Calculated properties

Within AFQMC on cohesion (with the RPA's size correction), ordered MgTe₀.₇₅Se₀.₂₅ [P4̄m2] is found to have a correlation share of E_coh of 31 %.